According to HSE06+D3(BJ), NbS₂H (R3m) has a unit-cell volume (hexagonal axes) of 167.9 Å³ and a number of atoms in the cell of 12. According to PET-OMat-S (machine-learned potential), B3N2P (Imm2) has a unit-cell volume of 92.68 Å³, a number of formula units Z of 2 and a volume per atom of 7.723 Å³. According to r2SCAN+rVV10, the rubidium potassium bromide RbK₂Br₃ (Immm) has a unit-cell volume (Z = 2) of 440.6 Å³. According to GGA-PBEsol, the gallium aluminum nitride GaAlN₂ (P3m1) has a unit-cell volume of 43.70 Å³ and a number of atoms in the cell of 4. According to HSE06+D3(BJ), LiSe8 (C2/m) has a unit-cell volume of 423.5 Å³ and a number of formula units Z of 2. At the r²SCAN level, the palladium copper phosphide PdCuP (F-43m) shows a unit-cell volume of 174.0 Å³ and a number of formula units Z of 4. According to GGA-PBEsol, the Al-Cu compound Al₂Cu (I4/mmm) has a unit-cell volume of 85.61 Å³, a number of formula units Z of 2 and a volume per atom of 14.27 Å³. At the r²SCAN level, V₃ZrC₂N₂ (Pmmm) shows a unit-cell volume of 77.86 Å³ and a number of formula units Z of 1. According to rev-vdW-DF2, WHf3Se8 (Pmm2) has a unit-cell volume (12 atoms) of 288.1 Å³ and a volume per atom of 24.01 Å³. According to PET-OMat-S (machine-learned potential), HZO (HfZrO₄) (Cmmm) has a unit-cell volume of 154.7 Å³ and a number of atoms in the cell of 12. At the r²SCAN level, HgAs₂S₄ (C2/m) shows a unit-cell volume (Z = 4) of 660.9 Å³. According to r²SCAN, antifluorite lithium sulfide has a unit-cell volume of 184.2 Å³ and a number of formula units Z of 4. According to GGA-PBEsol, the Ag-Sn compound Ag₅Sn (P-62m) has a unit-cell volume (6 atoms) of 105.5 Å³. At the revPBE level, the Re-Pd-Ag-In compound RePdAgIn (F-43m) shows a unit-cell volume of 283.6 Å³ and a number of formula units Z of 4. At the r²SCAN level, the gadolinium yttrium ruthenium iodide GdY₃RuI₅ (P1) shows a unit-cell volume of 706.0 Å³ and a number of atoms in the cell of 20. According to LDA, gamma-titanium aluminide has a unit-cell volume (2 atoms) of 30.40 Å³. According to rVV10, Ga₂In₂STe₂Se (Pm) has a unit-cell volume of 243.6 Å³ and a number of atoms in the cell of 8. According to MACE-MPA-0 (machine-learned potential), the copper gold telluride CuAuTe (Cmcm) has a unit-cell volume (Z = 4) of 280.1 Å³ and a volume per atom of 23.34 Å³. According to r²SCAN, Mn₂Ti₂GeAs (Pmc2₁) has a unit-cell volume (Z = 2) of 179.4 Å³. According to PET-OMAD-S (machine-learned potential), Rh₂SiGe (Pmc2₁) has a unit-cell volume of 113.0 Å³ and a number of formula units Z of 2. At the BEEF-vdW level, half-Heusler HfPdSn (F-43m) shows a unit-cell volume of 260.2 Å³ and a number of formula units Z of 4. At the r2SCAN+rVV10 level, Pb₆As₂PI₃ (C2/m) shows a unit-cell volume (24 atoms) of 771.6 Å³. According to r²SCAN, the lithium beryllium chloride Li₂BeCl₄ (Fd-3m) has a unit-cell volume of 987.3 Å³ and a number of atoms in the cell of 56. According to GGA-PBEsol, ZrTi3O8 (Pm) has a unit-cell volume of 145.0 Å³, a number of formula units Z of 1 and a volume per atom of 12.08 Å³. At the r2SCAN+rVV10 level, BaTeO3 (R3m) shows a unit-cell volume (hexagonal axes) of 254.8 Å³, a number of formula units Z of 3 and a volume per atom of 16.99 Å³. At the r2SCAN+rVV10 level, Nd3S2I5 (Pnma) shows a unit-cell volume (40 atoms) of 1298 Å³. At the r²SCAN level, AlB₂NSb₂ (P3m1) shows a unit-cell volume (6 atoms) of 94.98 Å³. At the r²SCAN level, the Zr-Ta-Ir compound Zr₅TaIr₂ (P-4m2) shows a unit-cell volume (Z = 1) of 153.8 Å³ and a volume per atom of 19.22 Å³. According to r2SCAN+D4, NbTeBr₃ (P2/c) has a unit-cell volume (Z = 4) of 611.0 Å³. At the GGA-PBEsol level, RbCrSnSe4 (P1) shows a unit-cell volume of 199.7 Å³ and a number of formula units Z of 1. According to r2SCAN+rVV10, silver gallium oxide (AgGaO₂) (I-42d) has a unit-cell volume (Z = 4) of 213.3 Å³ and a volume per atom of 13.33 Å³. At the HSE06+D3 level, the scandium germanide Sc₅Ge₃ (P6₃/mcm) shows a unit-cell volume of 304.8 Å³ and a number of formula units Z of 2.